DFT results

ZrOTe (#129), substitutional Pm impurity at the Zr site, Δμ at the growth limit of lowest defect ΔHf by r2SCAN+rVV10 with HSE06 band edges => defect formation enthalpy with the Fermi energy at midgap 0.37 eV
TlTiSe2 (P63/mmc), start: r²SCAN by G₀W₀@r2SCAN => hot-electron lifetime at 2 eV (G0W0) 2.1 fs, inelastic mean free path of electrons at 2 eV from one-shot GW 0.9 nm, G0W0 quasiparticle lifetime of holes 2 eV below the Fermi level 9.4 fs, hole IMFP at 2 eV (G0W0) 4.6 nm, inelastic mean free path of electrons at 5 eV from one-shot GW 0.7 nm
orthorhombic BaSiO3, +2.4% biaxial strain in (001), no Poisson relaxation by HSE06+BSE => optical reflectivity at a wavelength of 589 nm 7.576 %, refractive index at a wavelength of 589 nm 1.760; vs observed: unstrained BaSiO3 (P212121): refractive index = 1.67
CeB6 (Pm-3m) by r2SCAN => n(Ce 5d) per atom summed over filled states 1.6, band center ε_5d − EF of occupied Ce states -4.80 eV, n(Ce 4f) per atom summed over filled states 1.3, band center ε_4f − EF of occupied Ce states -0.48 eV, n(B 2p) per atom summed over filled states 2.4, band center ε_2p − EF of occupied B states -5.77 eV
Cu2YBaGe2 (#164), neutral Cu-on-Ge antisite, pure-element reservoirs, 24-atom supercell by PBEsol => formation energy 1.58 eV
SnZnCaSr (#216) by r2SCAN => dip position in the reflection spectrum 510 nm, minimum reflectance of the dip 45 %
Ni2HfScSb2 (#122) by r2SCAN => interband contribution to ε2 at 3 eV 15, interband contribution to ε2 at 5 eV 13
Sn2In9Ba3 (#71) by r2SCAN => interband contribution to ε2 at 0.5 eV 103, interband contribution to ε2 at 0.75 eV 60, interband contribution to ε2 at 1 eV 37, interband contribution to ε2 at 1.25 eV 31, interband contribution to ε2 at 1.5 eV 28, interband contribution to ε2 at 2 eV 22
RhSbP (#14), Rh vacancy by r2SCAN with HSE06 band edges (remark: further charges may be stable) => ZPL energy for hole capture by the -1 charge state 0.37 eV, relaxation energy for hole capture in charge state -1 0.06 eV, peak emission energy Eem for hole capture at charge -1 (if radiative) 0.31 eV, full width at half maximum of the emission band at 300 K for hole capture at charge -1 0.13 eV
ordered LaGa0.125Al0.875O3 (#221) by r2SCAN => shortest Al–O distance 1.86 angstrom, shortest Ga–O distance 1.94 angstrom, shortest La–O distance 2.68 angstrom
ZrSSe (#11) by HSE06+D3 => lowest zone-centre optic mode frequency (negative when imaginary) 66.21 1/cm
BaSrMgAsP (Cmc21) by r2SCAN+rVV10 => dE_g/dP -22.1 meV/GPa, theoretical band-gap deformation potential dE_g/d ln V 0.95 eV, theoretical V(∂Eg^dir/∂V) 1.54 eV, bulk modulus 43.1 GPa